Nb₃I₇Br (space group Cm) / r2SCAN+rVV10 / layer step in vacuum level: 0.33 eV / layer net moment: 1 μB per formula unit / layer thickness between outermost nuclei: 3.86 Å / layer strain when freed: 0.0 % / layer spacing in the crystal: 6.97 Å / shortest contact between layers: 3.84 Å